When FeRhAl2 [I4/mmm, #139] is calculated with r2SCAN, the unit cell volume (8 atoms) is 103.5 Å³.
When BaNbN2 [P4/nmm, #129] is calculated with r2SCAN, the unit cell volume is 138.8 Å³ and the number of atoms in the cell is 8.
When cubic FeS2 is calculated with r2SCAN, the unit cell volume is 157.7 Å³ and the number of atoms in the cell is 12.
We ran r2SCAN on Na2Mg2WO6 [C2/m, #12] and found that its unit cell volume (Z = 2) is 257.2 Å³.
When Na2Ba6BiSbO12 [R-3, #148] is calculated with LDA, the unit cell volume (hexagonal axes) is 1081 Å³ and the number of formula units Z is 3.
We ran PET-OMAD-S (machine-learned potential) on Ag2Cd2InGa [Pm] and found that its unit cell volume is 115.8 Å³ and its number of formula units Z is 1.
We ran r2SCAN on RhTeS2 [R-3m, #166] and found that its unit cell volume (hexagonal axes) is 254.2 Å³, its number of formula units Z is 3 and its volume per atom is 21.18 Å³.
We ran SCAN on TiRuAl2 [F-43m] and found that its unit cell volume is 228.2 Å³, its number of formula units Z is 4 and its volume per atom is 14.26 Å³.